First-principles data

Q: What does r²SCAN give for SrMgSn2O6 [R3]?
A: The unit-cell volume (hexagonal axes, 30 atoms) is 381.3 Å³ and the volume per atom is 12.71 Å³.